[r²SCAN] Tl2CdGeTe4 (I-42m): magnetic moment per formula unit = 0.00 μB
[DFT-LDA] Co2NiZnN (P4/mmm): net magnetic moment = 1.27 μB/formula unit